Computed values

## orthorhombic Al2Au10Sr [No. 69]
r2SCAN results
average QTAIM atomic volume of Sr: 17.8 Å3
average QTAIM atomic volume of Au: 21.8 Å3
average QTAIM atomic volume of Al: 5.8 Å3

## orthorhombic Sn5Pd6La3 [No. 59]
r2SCAN results
average QTAIM atomic volume of La: 22.2 Å3
average QTAIM atomic volume of Pd: 21.6 Å3
average QTAIM atomic volume of Sn: 23.1 Å3

## tetragonal Ba2Cu2Cm2Ti2O11 [No. 123]
r²SCAN+U results
average QTAIM atomic volume of Ba: 21.7 Å3
average QTAIM atomic volume of Cu: 9.8 Å3
average Bader volume of Cm: 16.2 Å3
average QTAIM atomic volume of Ti: 6.6 Å3
average QTAIM atomic volume of O: 12.1 Å3

## orthorhombic HfCaF6 [No. 67]
r2SCAN results
average QTAIM atomic volume of Ca: 12.0 Å3
average QTAIM atomic volume of Hf: 9.1 Å3
average QTAIM atomic volume of F: 13.4 Å3

## monoclinic MnBi2Te4 [No. 12]
r²SCAN+rVV10 results
average QTAIM atomic volume of Bi: 27.6 Å3
average QTAIM atomic volume of Mn: 14.3 Å3
average QTAIM atomic volume of Te: 39.0 Å3

## C15H11NOS2 [P-1]
r²SCAN+rVV10 results
average QTAIM atomic volume of C: 10.1 Å3
average QTAIM atomic volume of H: 6.6 Å3
average QTAIM atomic volume of O: 17.7 Å3
average QTAIM atomic volume of N: 15.8 Å3
average QTAIM atomic volume of S: 25.2 Å3

## Y5Pb3 [P63/mcm]
r2SCAN results
average QTAIM atomic volume of Y: 20.9 Å3
average QTAIM atomic volume of Pb: 43.6 Å3

## orthorhombic CuZr2Si4 [No. 63]
r2SCAN results
average QTAIM atomic volume of Zr: 13.7 Å3
average QTAIM atomic volume of Cu: 12.4 Å3
average QTAIM atomic volume of Si: 18.0 Å3